Calculated properties

Q: What does r2SCAN meta-GGA give for cubic barium bismuth indium oxide Ba2BiInO6 [Fm-3m, cubic] (remark: has imaginary modes; without LO-TO splitting)?
A: The maximum zone-center phonon frequency (no LO-TO splitting) is 698 cm-1.

Task: estimate the PET-MAD-S 1.6 (machine-learned potential) result for NiAs-type titanium monosulfide (-3.6% uniaxial strain along [1-100]) (remark: without LO-TO splitting).
Answer: maximum zone-center phonon frequency (no LO-TO splitting) 337 cm-1

Task: estimate the r2SCAN meta-GGA result for tetragonal intermetallic CaTi2Pt2 [I4/mmm, tetragonal] (on the lattice of CaZr2Pt2) (remark: without LO-TO splitting).
Answer: maximum zone-center phonon frequency (no LO-TO splitting) 233 cm-1

Q: What does r2SCAN meta-GGA give for Y3Fe2Zn [P4/mmm] (remark: without LO-TO splitting)?
A: The maximum zone-center phonon frequency (no LO-TO splitting) is 187 cm-1.

Q: What does PET-OMat-S (machine-learned potential) give for orthorhombic scandium indium nitride Sc2InN3 [Immm, orthorhombic] (at 15 GPa) (remark: without LO-TO splitting)?
A: The maximum zone-center phonon frequency (no LO-TO splitting) is 578 cm-1.

Task: estimate the r2SCAN meta-GGA result for tetragonal NaPPtS4 [I4/mcm, tetragonal] (remark: without LO-TO splitting).
Answer: maximum zone-center phonon frequency (no LO-TO splitting) 578 cm-1

Q: What does HSE06 hybrid DFT give for rhombohedral intermetallic LiCaRuGa3 [R3m, rhombohedral] (-1.5% biaxial strain in the (0001) plane) (remark: without LO-TO splitting)?
A: The maximum zone-center phonon frequency (no LO-TO splitting) is 351 cm-1.

Task: estimate the HSE06 hybrid DFT result for trigonal GeSi2Sn [P3m1, trigonal] (remark: without LO-TO splitting).
Answer: maximum zone-center phonon frequency (no LO-TO splitting) 463 cm-1

Q: What does AM05 give for Heusler MnIr2Al [Fm-3m] (remark: without LO-TO splitting)?
A: The maximum zone-center phonon frequency (no LO-TO splitting) is 328 cm-1.

Task: estimate the MACE-MPA-0 (machine-learned potential) result for rhombohedral Ge4SiSn5 [R3m, rhombohedral] (remark: without LO-TO splitting).
Answer: maximum zone-center phonon frequency (no LO-TO splitting) 285 cm-1

Q: What does GAM give for UNi5 [F-43m] (+2% biaxial strain in the (001) plane) (remark: without LO-TO splitting)?
A: The maximum zone-center phonon frequency (no LO-TO splitting) is 367 cm-1.

Task: estimate the r2SCAN+U result for krausite (KFe(SO4)2·H2O) (remark: without LO-TO splitting).
Answer: maximum zone-center phonon frequency (no LO-TO splitting) 3558 cm-1

Q: What does HSE06 hybrid DFT give for tetragonal Ba2Cd2OP2 [I4/mmm, tetragonal] (on the lattice of Ba2Sr2P2O) (remark: without LO-TO splitting)?
A: The maximum zone-center phonon frequency (no LO-TO splitting) is 327 cm-1.

Task: estimate the r2SCAN+U result for monoclinic LaMnO6SrTa [Pc, monoclinic] (remark: without LO-TO splitting).
Answer: maximum zone-center phonon frequency (no LO-TO splitting) 758 cm-1

Q: What does r2SCAN+U give for orthorhombic H2O6P2RbV [Cmc21, orthorhombic] (remark: without LO-TO splitting)?
A: The maximum zone-center phonon frequency (no LO-TO splitting) is 2556 cm-1.

Task: estimate the vdW-DF3-opt2 result for orthorhombic Al3GaN3P [Amm2, orthorhombic] (remark: without LO-TO splitting).
Answer: maximum zone-center phonon frequency (no LO-TO splitting) 590 cm-1